{"formula": "monoclinic Sr2ZnBiSb", "sg": "P2_1/m, No. 11", "xc": "r2SCAN+rVV10", "principal component of the electric field gradient at the zinc site [×10²¹ V/m²]": -2.80, "electric field gradient asymmetry η at the zinc nucleus": 0.00, "abs(CQ) for Zn [MHz]": 8.27, "highest nuclear quadrupole resonance frequency of zinc [MHz]": 2.48, "principal component of the electric field gradient at the bismuth site [×10²¹ V/m²]": 27.9, "electric field gradient asymmetry η at the bismuth nucleus": 0.79}
{"formula": "orthorhombic RbZnRhF6", "sg": "Imma, No. 74", "xc": "r2SCAN meta-GGA", "abs(CQ) for Zn [MHz]": 12.4, "highest nuclear quadrupole resonance frequency of zinc [MHz]": 3.72, "principal component of the electric field gradient at the rhodium site [×10²¹ V/m²]": 5.64, "electric field gradient asymmetry η at the rhodium nucleus": 0.18}